First-principles data

N12 run on RbTl2F7(100) surface (space group Cmmm, #65), film thickness 3.4 Å finished: surface ionization potential (IP) = 8.8 eV
r2SCAN+rVV10 run on BaYAuTeSe2 (space group Cmcm, #63) finished: Bader volume averaged over Ba sites = 27.4 Å³, Bader volume averaged over Y sites = 15.5 Å³, Bader volume averaged over Au sites = 24.2 Å³, Bader volume averaged over Te sites = 36.6 Å³, Bader volume averaged over Se sites = 34.7 Å³
r²SCAN run on CoPt2Cu (space group R-3m, #166) finished: average partial charge on cobalt by Bader partitioning = 0.50 e, average partial charge on platinum by Bader partitioning = -0.40 e, average partial charge on copper by Bader partitioning = 0.29 e
LDA run on MnIr8 (space group I4/mmm, #139) finished: DOS within ~0.2 eV of E_F = 0.900 states/eV per atom, spin polarisation near the Fermi level = 2.16 %, max. atomic spin moment m_s = 2.221 μ_B
r2SCAN+rVV10 run on Cs2HgP2S6 (space group R-3m, #166) finished: volume per atom = 26 Å3/atom
PBE0 run on ZnSnS3 (space group R-3) finished: theoretical minimum vertical band gap = 3.053 eV
r2SCAN+rVV10 run on RbKAuI (space group R3m, #160) finished: density of states effective mass for electrons = 1.5 mₑ, CB effective density of states at room temperature = 4.4e+19 per cm³, CB1–CB2 separation = 1.56 eV, hole eff. mass = 3.2 mₑ, effective hole mass for density of states calculations = 8.8 mₑ, N_V (300 K) = 6.6e+20 per cm³
HSE06 + SOC run on Sr3In2O6 (space group I4/mmm, #139), hole transport finished: 300 K Seebeck coefficient when doped to 1e+18 carriers per cubic centimeter = 550 μV/K, 300 K Seebeck coefficient when doped to 1e+19 carriers per cubic centimeter = 353 μV/K, 300 K Seebeck coefficient when doped to 1e+20 carriers per cubic centimeter = 167 μV/K, 300 K Seebeck coefficient when doped to 1e+21 carriers per cubic centimeter = 36 μV/K
r²SCAN run on Lu3AlO6 (space group R-3, #148), T/K = 300 finished: lattice heat conductivity = 11 W m⁻¹ K⁻¹, phonon thermal conductivity of the isotopically pure crystal = 11 W m⁻¹ K⁻¹, lattice contribution to the thermal conductivity with 100 nm grains = 5.5 W m⁻¹ K⁻¹, lattice heat diffusivity = 4.4 mm²/s, isochoric heat capacity per unit volume = 2.59 MJ/(m³ K), heat-capacity-weighted anharmonic phonon linewidth as a percentage of frequency = 1.5
r2SCAN+rVV10 run on PbTeS3 (space group Pnma, #62) finished: energy above the hull (EAH) = 17 meV atom⁻¹, cohesive energy per atom = 3.22 eV/atom, density = 5.82 g/cm³, formation energy with SOC = -0.200 eV/atom
HSE06 run on CuSe4S2Br2 (space group P-1, #2) finished: magnitude of the largest Cu magnetic moment within atomic spheres = 0.47 μ_B
r²SCAN run on CuPt-ordered Ga2AsP (space group R3m) finished: ⟨ħω_LO⟩ = 42 meV
r²SCAN run on lithium strontium hexafluoroaluminate (LiSAF) finished: Li phonon band center = 370 cm^-1, Sr phonon band center = 137 cm^-1, Al phonon band center = 464 cm^-1, F phonon band center = 306 cm^-1
HSE06 run on CdGaSbSe (space group R3m, #160), Li_Cd defect finished: (0/−1) charge transition level above the VBM = 0.03 eV, (0/−1) charge transition level below the CBM = 0.94 eV
HSE06 run on C10H8Br2CdN2 (space group C2/c, #15) finished: theoretical VBM–CBM gap = 3.6 eV
a dielectric-dependent hybrid + SOC run on SrHfO3/NaTaO3, coherently strained to (001)-oriented BaTi0.75Ge0.25O3 (remark: this method failed a lab check: barrier for electrons) finished: conduction band discontinuity ΔE_c (positive if higher in NaTaO3) = -1.962 eV
r2SCAN+rVV10 run on C6H9N3S3 (space group P6_3/m, #176) finished: vibrational Helmholtz free energy at 50 K = 197 meV atom⁻¹, vibrational Helmholtz free energy at 100 K = 195 meV atom⁻¹, vibrational Helmholtz free energy at 200 K = 188 meV atom⁻¹, vibrational Helmholtz free energy at 298 K = 178 meV atom⁻¹, vibrational Helmholtz free energy at 600 K = 124 meV atom⁻¹, vibrational Helmholtz free energy at 1000 K = 14 meV atom⁻¹
r²SCAN run on K2Ru3O8 (space group C2/m, #12) finished: m_e* = 6.40 mₑ
r²SCAN run on Sc8GeAs5 (space group I-4, #82) finished: average partial charge on scandium by Bader partitioning = 1.47 e, average partial charge on germanium by Bader partitioning = -2.10 e, average partial charge on arsenic by Bader partitioning = -1.94 e
HSE06 + SOC run on CsBaPS4 (space group Pnma, #62), hole transport finished: 300 K Seebeck coefficient when doped to 1e+18 carriers per cubic centimeter = 619 μV/K, 300 K Seebeck coefficient when doped to 1e+19 carriers per cubic centimeter = 420 μV/K, 300 K Seebeck coefficient when doped to 1e+20 carriers per cubic centimeter = 224 μV/K, 300 K Seebeck coefficient when doped to 1e+21 carriers per cubic centimeter = 45 μV/K
r²SCAN run on V5Ru6Zn (space group Cmmm, #65) finished: elastic modulus c44 = 118 GPa, elastic modulus c55 = 120 GPa, elastic modulus c66 = 100 GPa
r²SCAN run on lanthanum pentaphosphide(011) surface (space group P2_1/m, #11), top layer P, then P, P and P, from the bulk band edges finished: surface EA = 4.5 eV
r²SCAN run on Mg3Ge2 (space group P4_32_12, #96) finished: germanium 4s density of states at the Fermi energy per eV per germanium atom = 0.039, germanium 4p density of states at the Fermi energy per eV per germanium atom = 0.31
r²SCAN run on Ag2Mg2AsO6 (space group C2/m, #12) finished: average partial charge on silver by Bader partitioning = 0.77 e, average partial charge on magnesium by Bader partitioning = 1.75 e, average partial charge on arsenic by Bader partitioning = 2.81 e, average partial charge on oxygen by Bader partitioning = -1.31 e
r²SCAN run on VIrP (space group Pnma) finished: energy above the hull (EAH) = 0.0 meV atom⁻¹, cohesive energy per atom = 5.87 eV/atom, density = 11.23 g/cm³, formation energy with SOC = -0.798 eV/atom
r2SCAN+D4 run on calcium aluminum silicon nitride (space group Cc, #9) finished: theoretical VBM–CBM gap = 3.8 eV; vs experiment: CaAlSiN3 (orthorhombic, Cmc21): band gap = 4.91 eV
r²SCAN run on HfTi5N5(201) surface (space group C2/m, #12) finished: surface formation energy = 2.1 J/m2
r2SCAN+rVV10 run on MoS2(0001) (P6_3/mmc) on AlInAs2(112) (P-4m2) [zincblende (110)] finished: interfacial work of separation = 0.25 J/m2, shortest distance across the interface = 3.18 Å, interface dipole = 0.12 eV
HSE06 run on CaMgLaAg (space group P4mm, #99) finished: DOS within ~0.2 eV of E_F = 0.598 states/eV per atom, Hill-averaged shear modulus G_H = 17.56 GPa, polycrystalline Young's modulus (Hill) = 44.84 GPa, elastic stiffness constant C11 = 46.98 GPa, elastic stiffness constant C12 = 29.43 GPa, elastic stiffness constant C13 = 24.62 GPa
r²SCAN run on NbPd9In2 (space group P4/mmm, #123) finished: ρλ figure of merit along the worst transport axis = 50.2 ×10⁻¹⁶ Ω m²
r²SCAN run on Ba3Al10GeO20 (space group C2/m, #12) finished: density of states effective mass for electrons = 0.42 mₑ, CB effective density of states at room temperature = 6.9e+18 per cm³, CB1–CB2 separation = 1.40 eV, hole eff. mass = 4.1 mₑ, effective hole mass for density of states calculations = 4.5 mₑ, N_V (300 K) = 2.4e+20 per cm³
r2SCAN + SOC run on pyrite-type palladium dinitride, n-type carriers (remark: The undoped crystal's own electrons and holes change the coefficient by 10 μV/K or more up to 10²⁰ per cm³ at 300 K, up to 10²¹ at 600 K and up to 10²¹ at 900 K, and the second set's often at heavier doping and lower temperature too. Those values, of which some even have their sign reversed, hang on the gap, and on giving electrons and holes the same relaxation time. r2SCAN usually makes a gap too narrow. HSE06 gives these bands a gap of 0.16 eV) finished: 900 K Seebeck coefficient when doped to 1e+18 carriers per cubic centimeter = 11 μV/K, 900 K Seebeck coefficient when doped to 1e+19 carriers per cubic centimeter = 9 μV/K, 900 K Seebeck coefficient when doped to 1e+20 carriers per cubic centimeter = -2 μV/K, 900 K Seebeck coefficient when doped to 1e+21 carriers per cubic centimeter = -66 μV/K